Computed values

With DFT-r2SCAN, we obtain for PtAl3 (P-6m2) a volume of the unit cell (4 atoms) of 62.25 Å³. With r²SCAN+SOC, we obtain for CdSn3Se4 (P4/mmm) a volume of the unit cell (8 atoms) of 209.8 Å³ and a volume per atom of 26.23 Å³. With WC, we obtain for MgInIBrCl (Pmmm) a volume of the conventional unit cell of 146.8 Å³ and a number of atoms in the cell of 5. With optB88-vdW, we obtain for TiPt6Si4 (P-6m2) a volume of the conventional unit cell of 170.2 Å³ and a number of formula units Z of 1. Calculations on Hf3NbCN2 (Imm2) with DFT-PBEsol yield a unit-cell volume of 181.4 Å³ and a number of atoms in the cell of 14. Calculations on Si4CSn3 (Pm) with MACE-MPA-0 (machine-learned potential) yield a cell volume of 178.7 Å³ and a number of atoms in the cell of 8. Calculations on cubic lutetium digermanate with PET-MAD-S 1.6 (machine-learned potential) yield a unit cell volume of 940.5 Å³ and a number of atoms in the cell of 88. With DFT-r2SCAN, we obtain for MgSnO2 (P4/nmm) a unit-cell volume (8 atoms) of 119.3 Å³ and a volume per atom of 14.92 Å³. Calculations on V5CP2 (Pbam) with DFT-r2SCAN yield a volume of the unit cell (Z = 2) of 185.4 Å³. With DFT-r2SCAN, we obtain for HoBeSi (P-6m2) a unit cell volume (Z = 1) of 51.63 Å³. Calculations on ScTiPd3Au4 (Cm) with HSE12 yield a unit cell volume (Z = 2) of 294.5 Å³ and a volume per atom of 16.36 Å³. With PET-OMat-S (machine-learned potential), we obtain for TiSi2-type RuAl2 a cell volume of 338.1 Å³ and a number of formula units Z of 8. Calculations on MnPO4·6H2O (Cc) with r²SCAN+U+rVV10 yield a conventional cell volume (Z = 4) of 745.9 Å³. Calculations on Li2CaO2 (P-3m1) with DFT-PBEsol yield a cell volume V (5 atoms) of 51.88 Å³. Calculations on Ca2Pt2In (C2/c) with r²SCAN+rVV10 yield a conventional cell volume of 446.0 Å³ and a number of atoms in the cell of 20. With r²SCAN+rVV10, we obtain for Lu5In4 (P63/mcm) a unit-cell volume of 452.7 Å³ and a number of formula units Z of 2. Calculations on MgMoO4 (magnesium molybdate) (R-3) with r²SCAN+rVV10 yield a unit cell volume (hexagonal axes, 36 atoms) of 487.4 Å³. Calculations on Sr3AsBi (Pmmn) with rev-vdW-DF2 yield a unit-cell volume of 368.9 Å³ and a number of formula units Z of 2. With r²SCAN+rVV10, we obtain for Ag2ZnSnSeS3 (Cm) a cell volume of 372.8 Å³, a number of atoms in the cell of 16 and a volume per atom of 23.30 Å³. With DFT (LDA), we obtain for Ti3Co3Si2Ge (P-6) a unit cell volume (Z = 1) of 112.6 Å³ and a volume per atom of 12.52 Å³. With DFT-r2SCAN, we obtain for Ni3IrGe3Sb (Pm) a volume of the unit cell (Z = 1) of 119.6 Å³. Calculations on CaHfCu2 (P4/mmm) with WC yield a volume of the conventional unit cell (4 atoms) of 75.40 Å³. Calculations on Ti4CdAlC2 (P-6m2) with PET-OMat-S (machine-learned potential) yield a volume of the conventional unit cell (8 atoms) of 116.7 Å³. Calculations on Al2SbP (I-42d) with DFT-HSE06 yield a unit cell volume of 392.0 Å³ and a number of formula units Z of 4.